We ran TM on tetragonal Ca2Ir2GaSi (space group P4mm, #99) (remark: doubtful: it includes the strain energy of another functional's geometry) and found that its formation energy is -0.69 eV/atom.

When the (211) facet of cubic Mg3ZnSe4 (space group P-43m, #215) is calculated with r²SCAN, the E_surf is 0.70 J/m^2.

We ran vdW-DF2 on orthorhombic La3Ni (space group Pnma, #62) and found that its lattice parameter a is 7.418 Å, its unit-cell edge length b is 10.613 Å and its unit-cell edge length c is 6.821 Å.

When trigonal Tl3HgCd2F9 (space group P-3m1, #164) is calculated with r2SCAN + SOC, the spin-orbit-induced spin splitting in the valence band is 0.00 meV, the coefficient α of the SOC-induced valence-band spin splitting is 0.00 eV Å, the spin splitting ΔCB is 0.00 meV and the conduction band spin splitting parameter αc is 0.00 eV Å.